monolayer Sb2Te3 on PdTe2 | r2SCAN+rVV10 | unrelaxed W_sep: 0.309 J/m2 | interfacial spacing: 3.25 Å | contact work function: 4.80 eV | vacuum level shift on adding the 2D layer: -0.250 eV
inverse spinel magnesium gallium oxide (Imma, no. 74), Li incorporated on the Mg sublattice | r2SCAN with HSE06 band edges (remark: further charges may be stable) | PL band width W(300 K) for electron capture by the 0 state: 0.69 eV
Heusler Ru2HfAl | r2SCAN | elastic shear modulus: 87.9 GPa | elastic modulus: 231 GPa | Poisson's coefficient ν: 0.32 | theoretical density: 11.2 g cm⁻³ | bulk modulus of elasticity: 211 GPa | elastic anisotropy index Aᵁ: 0.05
gallium(II) oxide (Immm, no. 71), T = 300 K | r2SCAN | median mean free path of heat-carrying phonons: 100 nm | median group velocity v_g of the heat carriers: 3.2 km/s | median τ of heat-carrying phonons: 26 ps
(100)-oriented plutonium(III) oxyfluoride surface (P4/nmm, no. 129), film thickness 5.9 Å | r2SCAN | E_vac − E_CBM: 1.74 eV
KEuSiS4 (P21, no. 4) | r2SCAN | magnetic polarization J: 0.39 T
Sr3MgGe2O8 (C2/c, no. 15) | r2SCAN (remark: without LO-TO splitting) | highest optical phonon frequency at Γ: 857 cm⁻¹
orthorhombic Nd2NiO4 (Cmce, no. 64) | r2SCAN+U and HSE06 | largest ω_LO among the polar modes: 706 cm⁻¹
Hf4PtS10 (C2/m, no. 12), atomically thin sheet, 2-layer | r2SCAN+D3(BJ) | electron band mass: 0.71 mₑ
CoFeS4 (P21/c, no. 14) | r2SCAN | Pugh's ductility index (B/G): 1.33 | longitudinal elastic wave velocity (v_l): 7.27 km/s | v_t: 4.46 km/s | mean sound velocity v_m: 4.92 km/s | Debye temperature θ_D: 613 K | κ_ph,min: 1.6 W/(m K)
SrY4In5 (P4/mmm), (110) surface, 10.6 Å film | HISS | E_vac − E_F: 3.52 eV
selenium monosulfide (C2, no. 5) | r2SCAN+rVV10 and r2SCAN | electron Fröhlich parameter α_e: 0.088 | binding energy of the electron polaron: 1.9 meV | polaron-renormalized electron effective mass: 0.64 mₑ | Fröhlich polaron coupling constant for holes: 0.096 | hole-polaron binding energy E_b: 2.0 meV | h⁺ polaron eff. mass: 0.85 mₑ